Calculated properties

| Crystal | Space group | Method | Total magnetization [μB per formula unit] |
|---|---|---|---|
| Sr₂Pb₂Cu₃CmO₈ | P2/m, monoclinic | r2SCAN+U | 0.00 |